crystal & symmetry & functional & result \\
\hline
BiSbO4 & I41/a & PBE & unit cell volume 337.8 Å³; number of atoms in the cell 24 \\
Ti$_2$CO & P4/mmm & HSE06 & unit cell volume 38.68 Å³; number of formula units Z 1 \\